Simulation summary

ZrP2O6Cl2 (space group P-3m1, #164) | rev-vdW-DF2 | V/N 16.1 Å³ per atom
Fe4MoTi5 (space group P4/mmm, #123) | r²SCAN | DOS at EF 0.45 per eV per atom
rubidium triborate (RbB3O5) (space group P212121, #19) | r²SCAN | electron effective mass along a 0.51 m0 | electron effective mass along c 0.64 m0 | electron mass parallel to the b-axis 0.67 m0
CuPdMgSr (space group R3m, #160) | r²SCAN | distance between the nearest magnesium and palladium atoms 2.63 Å | distance between the nearest magnesium and copper atoms 2.64 Å | distance between the nearest strontium and copper atoms 3.05 Å
Gd2CuO4 (space group I4/mmm) | r2SCAN+U, with HSE06's ε∞ | frequency of the highest optical mode at the Γ point (LO–TO splitting included) 663 cm^-1 | greatest of the three principal refractive indices 2.25
Cu2Ga2SeS3 (space group C2), (11-1) surface, ending in CuGaSeS over Cu, from the bulk band edges | r²SCAN | surface ionization potential 5.20 eV
CaAl2SiO6 (space group C2) | r²SCAN (remark: signs depend on the cell's orientation) | piezoelectric constant e14 0.10 C/m2 | piezoelectric constant e16 -0.09 C/m2 | piezoelectric constant e21 0.15 C/m2 | piezoelectric constant e22 0.07 C/m2 | piezoelectric constant e23 -0.14 C/m2 | piezoelectric constant e25 0.07 C/m2
Sc2Ge3 (space group Immm, #71) | r²SCAN | net spin moment 0.00 μB/atom